Calculated properties

compound & space group & functional & remark & result \\
\hline
BaSrGa$_{2}$ & P4/mmm, no. 123 & DFT (LDA) & - & unit-cell volume 117.0 Å³; number of formula units Z 1 \\
MoRu2Zn & Fm-3m & HSEsol & - & unit-cell volume 216.9 Å³; number of atoms in the cell 16; volume per atom 13.56 Å³ \\
BaSr$_{2}$Zn$_{2}$Si$_{2}$ & R$\bar{3}$m, no. 166 & r²SCAN+rVV10 & - & unit-cell volume (hexagonal axes, 21 atoms) 625.0 Å³ \\
RbSrCl3 & No. 127 & TPSS & - & unit-cell volume 354.4 Å³; number of formula units Z 2; volume per atom 35.44 Å³ \\
TlAlPAs & Pmn21 & DFT-PBE & - & unit-cell volume 206.6 Å³; number of atoms in the cell 8; volume per atom 25.82 Å³ \\
TaIr & I4$_{1}$/amd, no. 141 & DFT-r2SCAN & - & unit-cell volume 127.3 Å³; number of formula units Z 4; volume per atom 15.92 Å³ \\
Cd$_{3}$ZnTe$_{4}$ & Cm, no. 8 & DFT-PBEsol & - & unit-cell volume 516.5 Å³; number of atoms in the cell 16 \\
CdZnSeTe & P3m1, no. 156 & DFT (LDA) & - & unit-cell volume 109.7 Å³; number of formula units Z 1; volume per atom 27.42 Å³ \\
K2NaLaF6 & P4/mcc & PET-MAD-S 1.6 (machine-learned potential) & - & unit-cell volume (20 atoms) 355.8 Å³ \\
ZrPt$_{4}$Hg$_{3}$Au & Fmm2, no. 42 & MACE-MPA-0 (machine-learned potential) & doubtful: it relaxed to a cell whose proportions differ from the given one's by over 8% & unit-cell volume 649.7 Å³; number of atoms in the cell 36 \\
NbAu$_{5}$ & P2/m, no. 10 & OFR2 & - & unit-cell volume (6 atoms) 103.7 Å³ \\
AgPbBr$_{3}$ & Pm, no. 6 & PET-MAD-S 1.6 (machine-learned potential) & - & unit-cell volume (Z = 1) 185.2 Å³; volume per atom 37.03 Å³ \\
K$_{4}$Pb$_{3}$O$_{8}$ & R$\bar{3}$m, no. 166 & DFT-r2SCAN & - & unit-cell volume (hexagonal axes) 800.5 Å³; number of formula units Z 3 \\
NaInZrSe$_{3}$ & P2$_{1}$/m, no. 11 & PET-OMat-S (machine-learned potential) & - & unit-cell volume 316.0 Å³; number of atoms in the cell 12; volume per atom 26.33 Å³ \\
CuInSn$_{2}$SiN$_{4}$ & P2$_{1}$/c, no. 14 & r²SCAN+rVV10 & - & unit-cell volume 542.5 Å³; number of formula units Z 4 \\
1T-TiSe$_{2}$ & - & optB88-vdW & - & unit-cell volume (Z = 1) 68.65 Å³ \\